First-principles data

With mBEEF, we obtain for AgPt in Pmmn, #59 a volume of the conventional unit cell of 63.36 Å³ and a number of atoms in the cell of 4.
With r2SCAN+rVV10, we obtain for C7H9NO3 in P2_12_12_1, #19 a cell volume V of 689.6 Å³, a number of formula units Z of 4 and a volume per atom of 8.620 Å³.
With PET-OMat-S (machine-learned potential), we obtain for AlBP2 in P-4m2, #115 a volume of the unit cell of 64.17 Å³ and a number of formula units Z of 1.
With HSE06+D3, we obtain for PdCu3SbSe5 in P2_12_12_1, #19 a cell volume V (Z = 4) of 795.2 Å³ and a volume per atom of 19.88 Å³.
With r2SCAN meta-GGA, we obtain for ZnHgCd3S5 in R3m, #160 a cell volume V (hexagonal axes) of 729.3 Å³ and a number of formula units Z of 3.
With HSE06 hybrid DFT, we obtain for Au3Si in Pm-3m a unit cell volume (4 atoms) of 68.05 Å³.
With r2SCAN+U, we obtain for Fe2CsO4 in P-62c, #190 a conventional cell volume (14 atoms) of 258.2 Å³.
Calculations on CaFe3O(PO4)3 in P21/m with r2SCAN+U yield a unit-cell volume (Z = 2) of 480.4 Å³.
Calculations on MoW2Ta3 in Cmmm, #65 with PET-OMAD-S (machine-learned potential) yield a unit cell volume (24 atoms) of 394.9 Å³.
Calculations on Bi2S2Se in P2/m, #10 with optB88-vdW yield a volume of the conventional unit cell of 275.7 Å³ and a number of atoms in the cell of 10.
With DFT (PBEsol), we obtain for Pb2Hg2ThRa in P-6m2, #187 a conventional cell volume (Z = 1) of 191.2 Å³ and a volume per atom of 31.86 Å³.
With DFT (PBEsol), we obtain for ZnCoMg2O4 in P4mm, #99 (remark: not the ground state) a volume of the unit cell (8 atoms) of 75.09 Å³ and a volume per atom of 9.386 Å³.